Cs4RbCa3Br12 [Im-3m]
functional: r²SCAN+rVV10
ħω_p (intraband, unscreened): 0.87 eV
energy of the lowest-lying plasmon: 0.56 eV
onset of interband transitions: 6.00 eV
width of the transparency window above the plasmon: 5.44 eV
absorptance averaged over the solar spectrum in the opaque limit: 94 %
T_vis of a 10 nm film: 99 %

monoclinic AuZnGa2 [No. 11]
functional: r²SCAN
ħω_p (intraband, unscreened): 6.25 eV
lowest bare plasma energy over all polarisations: 5.71 eV
energy of the lowest-lying plasmon: 13.89 eV
−ε1/ε2 at 633 nm: 0.33
absorptance averaged over the solar spectrum in the opaque limit: 28 %
T_vis of a 10 nm film: 10 %